Simulation summary

Formula & Symmetry & Theory & Result \\
\hline
monoclinic AuI$_3$Tl & C2/m & r2SCAN+rVV10 & field gradient Vzz (Tl) -6.82 ×10²¹ V/m²; field gradient's asymmetry (Tl) 0.38 \\
Na3MnSn3Se8 & R-3m & r2SCAN+rVV10 & field gradient Vzz (Na) -0.38 ×10²¹ V/m²; field gradient's asymmetry (Na) 0.30; quadrupole coupling size (Na) 0.947 MHz; highest NQR line (Na) 0.480 MHz; field gradient Vzz (Mn) -0.48 ×10²¹ V/m²; field gradient's asymmetry (Mn) 0.41 \\
tetragonal Co$_2$GaSbV$_2$ & I$\bar{4}$2d & r²SCAN & field gradient Vzz (Sb) 2.78 ×10²¹ V/m²; field gradient's asymmetry (Sb) 0.00; quadrupole coupling size (Sb) 36.5 MHz; highest NQR line (Sb) 11.0 MHz \\
orthorhombic In$_2$Se$_2$SrTe$_2$ & Cccm & r2SCAN+rVV10 & field gradient Vzz (Sr) -3.19 ×10²¹ V/m²; field gradient's asymmetry (Sr) 0.16; quadrupole coupling size (Sr) 23.5 MHz; highest NQR line (Sr) 3.91 MHz; field gradient Vzz (In) -4.49 ×10²¹ V/m²; field gradient's asymmetry (In) 0.84 \\
orthorhombic B$_4$Ca$_2$Co$_2$Ir$_2$Rh & Fmmm & r²SCAN & field gradient Vzz (Ca) -2.69 ×10²¹ V/m²; field gradient's asymmetry (Ca) 0.69; quadrupole coupling size (Ca) 2.66 MHz; highest NQR line (Ca) 0.541 MHz; field gradient Vzz (Co) -3.06 ×10²¹ V/m²; field gradient's asymmetry (Co) 0.93 \\
Li5CoF8 & Cmmm & r2SCAN+U & field gradient Vzz (Co) 1.45 ×10²¹ V/m²; field gradient's asymmetry (Co) 0.53; quadrupole coupling size (Co) 14.7 MHz; highest NQR line (Co) 3.06 MHz \\
trigonal F$_6$NaRbSn & P$\bar{3}$1c & r²SCAN & field gradient Vzz (Rb) -2.12 ×10²¹ V/m²; field gradient's asymmetry (Rb) 0.00; quadrupole coupling size (Rb) 6.84 MHz; highest NQR line (Rb) 3.42 MHz; field gradient Vzz (Na) 0.57 ×10²¹ V/m²; field gradient's asymmetry (Na) 0.00 \\
rhombohedral Au$_6$CuSiSr$_2$ & R$\bar{3}$m & r²SCAN & field gradient Vzz (Sr) -0.33 ×10²¹ V/m²; field gradient's asymmetry (Sr) 0.14; quadrupole coupling size (Sr) 2.45 MHz; highest NQR line (Sr) 0.408 MHz; field gradient Vzz (Cu) -3.50 ×10²¹ V/m²; field gradient's asymmetry (Cu) 0.01 \\
hexagonal CoZn$_{15}$ & P$\bar{6}$m2 & r²SCAN & field gradient Vzz (Co) 0.18 ×10²¹ V/m²; field gradient's asymmetry (Co) 0.00; quadrupole coupling size (Co) 1.85 MHz; highest NQR line (Co) 0.397 MHz \\
Fe3NiAs8 & P2/m & r²SCAN & field gradient Vzz (Ni) -2.36 ×10²¹ V/m²; field gradient's asymmetry (Ni) 0.62; quadrupole coupling size (Ni) 9.26 MHz; highest NQR line (Ni) 4.91 MHz \\
trigonal Au$_2$CsPuSb$_2$ & P$\bar{3}$m1 & r2SCAN+rVV10 & field gradient Vzz (Cs) -7.01 ×10²¹ V/m²; quadrupole coupling size (Cs) 0.581 MHz; highest NQR line (Cs) 0.125 MHz; field gradient Vzz (Sb) -25.7 ×10²¹ V/m² \\
orthorhombic CsF$_6$PbRh & Imma & r²SCAN & field gradient Vzz (Rh) 10.3 ×10²¹ V/m²; field gradient's asymmetry (Rh) 0.12 \\
Sr2In3Al & P3m1 & r²SCAN & field gradient Vzz (Al) 0.97 ×10²¹ V/m²; field gradient's asymmetry (Al) 0.00; quadrupole coupling size (Al) 3.43 MHz; highest NQR line (Al) 1.03 MHz \\
tetragonal Bi$_4$In$_{15}$Mg & P4/mmm & r2SCAN+rVV10 & field gradient Vzz (Mg) 0.24 ×10²¹ V/m²; field gradient's asymmetry (Mg) 0.00; quadrupole coupling size (Mg) 1.15 MHz; highest NQR line (Mg) 0.345 MHz \\
monoclinic InNiS$_3$Ti & P2$_1$/m & r²SCAN & field gradient Vzz (Ni) -3.80 ×10²¹ V/m²; field gradient's asymmetry (Ni) 0.79; quadrupole coupling size (Ni) 14.9 MHz; highest NQR line (Ni) 8.18 MHz; field gradient Vzz (In) 3.35 ×10²¹ V/m²; field gradient's asymmetry (In) 0.69 \\
La2Zn2O5 & Pnma & r²SCAN & field gradient Vzz (La) 16.0 ×10²¹ V/m²; field gradient's asymmetry (La) 0.37; quadrupole coupling size (La) 79.6 MHz; highest NQR line (La) 16.8 MHz \\